First-principles data

intermetallic Zr<sub>6</sub>Ti<sub>4</sub>AgAu in I4/mmm; PBEsol; cell volume V: 465.3 Å³; number of formula units Z: 2
barium ruthenium oxide Ba<sub>2</sub>RuO<sub>6</sub> in Fm-3m; r2SCAN; unit-cell volume (Z = 4): 541.8 Å³
europium iron garnet (Eu<sub>3</sub>Fe<sub>5</sub>O<sub>12</sub>); PBEsol; volume of the conventional unit cell: 1872 Å³; number of formula units Z: 8
bismuth manganese selenide Bi<sub>2</sub>Mn<sub>3</sub>Se<sub>6</sub> in C222; r2SCAN+rVV10; cell volume: 594.7 Å³; number of atoms in the cell: 22
iron antimonide Fe<sub>5</sub>Sb<sub>4</sub> in Imm2; r2SCAN; unit cell volume (18 atoms): 312.9 Å³; volume per atom: 17.38 Å³
orthorhombic Bi2ZnB2O7 in Pba2; PBE0; unit cell volume (Z = 4): 587.0 Å³; volume per atom: 12.23 Å³
titanium tantalum antimonide Ti<sub>5</sub>TaSb<sub>2</sub> in P-4m2; PET-MAD-S 1.6 (machine-learned potential); conventional cell volume: 141.2 Å³; number of atoms in the cell: 8
intermetallic Ag<sub>3</sub>Au<sub>3</sub>In<sub>2</sub> in C2; MACE-MPA-0 (machine-learned potential); unit-cell volume (32 atoms): 605.8 Å³